First-principles data

* orthorhombic Sc2ZrO in No. 65: DFT (PBEsol) conventional cell volume (Z = 2) 136.1 Å³
* rhombohedral Ra2CuHg in No. 160: DFT (r2SCAN) unit cell volume (hexagonal axes, Z = 3) 519.8 Å³, volume per atom 43.32 Å³
* CuAu-ordered InGaSb2: LAK volume of the unit cell 136.5 Å³, number of formula units Z 1
* tetragonal Zn2SeTe in No. 122: DFT (LDA) unit cell volume 391.2 Å³, number of atoms in the cell 16
* trigonal Zn2STe in No. 156: DFT (PBEsol) unit-cell volume 281.4 Å³, number of formula units Z 3
* monoclinic TaOI2 in No. 12: HSE06+D3 unit cell volume 439.6 Å³, number of formula units Z 4, volume per atom 27.48 Å³
* cubic Rb2LiSbF6 in No. 225: DFT (r2SCAN) cell volume 630.8 Å³, number of atoms in the cell 40, volume per atom 15.77 Å³
* Ni4AlSi in P-6m2: SevenNet-0 (machine-learned potential) volume of the unit cell 67.24 Å³, number of formula units Z 1
* hexagonal CaYPd4In2 in No. 187: DFT (PBEsol) conventional cell volume 159.1 Å³, number of formula units Z 1
* monoclinic BaSrCuO3 in No. 12: MACE-MPA-0 (machine-learned potential) cell volume V 389.4 Å³, number of atoms in the cell 24
* Lu2S3 in R-3m: MACE-MPA-0+D3(BJ) (machine-learned potential) unit cell volume (hexagonal axes, Z = 3) 363.6 Å³
* tetragonal SrSnO3 in No. 140: DFT (r2SCAN) volume of the unit cell (Z = 4) 264.8 Å³
* trigonal InBN2 in No. 156: PET-OMat-S (machine-learned potential) unit cell volume (4 atoms) 43.06 Å³, volume per atom 10.77 Å³
* tetragonal NbAs in No. 109: DFT (LDA) unit cell volume 134.4 Å³, number of atoms in the cell 8, volume per atom 16.80 Å³
* trigonal GaInPSb in No. 156: DFT (PBE) volume of the unit cell (4 atoms) 112.7 Å³
* KPb4LaSe6 in I41/amd: r²SCAN+rVV10 unit cell volume 1422 Å³, number of formula units Z 4, volume per atom 29.62 Å³
* rhombohedral In4AlN2P3 in No. 160: r²SCAN+SOC unit cell volume (hexagonal axes, Z = 3) 608.7 Å³
* SnCdS2 in P-3m1: DFT (PBEsol) cell volume (4 atoms) 88.54 Å³, volume per atom 22.13 Å³
* monoclinic HfZr2VN4 in No. 5: DFT (PBEsol) conventional cell volume (Z = 4) 352.6 Å³
* monoclinic B2F4 in No. 14: rev-vdW-DF2 unit cell volume (Z = 2) 164.0 Å³
* monoclinic AuSbO2 in No. 11: hybrid DFT (HSE06) (remark: doubtful: it relaxed to a cell whose proportions differ from the given one's by over 8%) unit-cell volume 138.1 Å³, number of formula units Z 2, volume per atom 17.26 Å³
* orthorhombic In4Te3 in No. 58: r²SCAN+rVV10 conventional cell volume (Z = 4) 898.5 Å³
* Y2W in I4/mmm: hybrid DFT (HSE06) cell volume (Z = 2) 159.4 Å³, volume per atom 26.56 Å³
* monoclinic Zr4Zn2In5 in No. 10: PET-OMat-S (machine-learned potential) unit cell volume 233.8 Å³, number of formula units Z 1, volume per atom 21.26 Å³
* cubic TaRhCu4 in No. 216: hybrid DFT (HSE06) unit-cell volume 305.2 Å³, number of atoms in the cell 24
* TiGaB in P-6m2: optB88-vdW volume of the unit cell (3 atoms) 36.91 Å³
* Tb32CuPo31 in Pm-3m: r²SCAN+rVV10 unit cell volume (64 atoms) 2001 Å³
* tetragonal Fr2ZnH4 in No. 139: DFT (PBEsol) unit cell volume (Z = 2) 255.7 Å³
* monoclinic Ge2Sb2Te5 in No. 8: CHGNet 0.3.0 (machine-learned potential) unit cell volume 563.6 Å³, number of formula units Z 2, volume per atom 31.31 Å³
* cubic AlYAg2 in No. 225: WC unit-cell volume 307.1 Å³, number of formula units Z 4
* monoclinic HfTiSn2S8 in No. 12: PET-OMat-S+D3(BJ) (machine-learned potential) unit cell volume (24 atoms) 524.7 Å³
* orthorhombic CuMg4O5 in No. 58: r²SCAN+U cell volume V (20 atoms) 187.4 Å³